DFT-PBEsol gives ScHfIn₄ in F4̄3m a unit cell volume (Z = 4) of 527.6 Å³ and a volume per atom of 21.98 Å³.